TaNb3Co8 (R3m) / SevenNet-l3i5 (machine-learned potential) / volume of the unit cell (hexagonal axes) 459.6 Å³ / number of formula units Z 3